Calculated properties

With r2SCAN+U, we obtain for angelellite (Fe₄O₃(AsO₄)₂) an rms displacement of Fe along the a axis at 298 K of 0.066 angstrom, a u_rms(Fe) along b at 298 K of 0.069 angstrom, an rms displacement of Fe along c at 298 K of 0.077 angstrom, an rms displacement of As along the a axis at 298 K of 0.067 angstrom, a u_rms(As) along b at 298 K of 0.060 angstrom and an rms displacement of As along c at 298 K of 0.060 angstrom.
With r²SCAN, we obtain for LuCoGa₅ [P4/mmm] an rms displacement of Lu along c at 298 K of 0.066 angstrom, a √⟨u_⊥c²⟩ of Lu at 298 K of 0.066 angstrom, an rms displacement of Co along c at 298 K of 0.076 angstrom, a √⟨u_⊥c²⟩ of Co at 298 K of 0.068 angstrom, an rms displacement of Ga along c at 298 K of 0.083 angstrom and a √⟨u_⊥c²⟩ of Ga at 298 K of 0.090 angstrom.
With r²SCAN, we obtain for La2OS2 [Cmc21] an rms displacement of S along the a axis at 298 K of 0.089 angstrom, a u_rms(S) along b at 298 K of 0.099 angstrom and an rms displacement of S along c at 298 K of 0.096 angstrom.
With r²SCAN, we obtain for gadolinium oxytelluride [I4/mmm] an rms displacement of Gd along c at 298 K of 0.079 angstrom, a √⟨u_⊥c²⟩ of Gd at 298 K of 0.073 angstrom, an rms displacement of O along c at 298 K of 0.093 angstrom, a √⟨u_⊥c²⟩ of O at 298 K of 0.075 angstrom, an rms displacement of Te along c at 298 K of 0.094 angstrom and a √⟨u_⊥c²⟩ of Te at 298 K of 0.118 angstrom.
With r2SCAN+rVV10, we obtain for cesium tetrachlorocuprate [Pnma] an rms displacement of Cs along the a axis at 298 K of 0.170 angstrom, a u_rms(Cs) along b at 298 K of 0.212 angstrom, an rms displacement of Cs along c at 298 K of 0.168 angstrom, an rms displacement of Cu along the a axis at 298 K of 0.152 angstrom, a u_rms(Cu) along b at 298 K of 0.157 angstrom and an rms displacement of Cu along c at 298 K of 0.156 angstrom.
With r²SCAN, we obtain for InGa2N3 [Cc] an rms displacement of In along the a axis at 298 K of 0.066 angstrom, a u_rms(In) along b at 298 K of 0.066 angstrom, an rms displacement of In along c at 298 K of 0.068 angstrom, an rms displacement of Ga along the a axis at 298 K of 0.062 angstrom, a u_rms(Ga) along b at 298 K of 0.061 angstrom and an rms displacement of Ga along c at 298 K of 0.063 angstrom.
With r²SCAN, we obtain for Li2ZnGeO4 [Pmn21] an rms displacement of Li along the a axis at 298 K of 0.102 angstrom, a u_rms(Li) along b at 298 K of 0.098 angstrom, an rms displacement of Li along c at 298 K of 0.105 angstrom, an rms displacement of Zn along the a axis at 298 K of 0.077 angstrom, a u_rms(Zn) along b at 298 K of 0.089 angstrom and an rms displacement of Zn along c at 298 K of 0.087 angstrom.
Calculations on PrCuIn [P-62m] with r²SCAN yield an rms displacement of Pr along c at 298 K of 0.097 angstrom, a √⟨u_⊥c²⟩ of Pr at 298 K of 0.093 angstrom, an rms displacement of Cu along c at 298 K of 0.110 angstrom, a √⟨u_⊥c²⟩ of Cu at 298 K of 0.106 angstrom, an rms displacement of In along c at 298 K of 0.097 angstrom and a √⟨u_⊥c²⟩ of In at 298 K of 0.092 angstrom.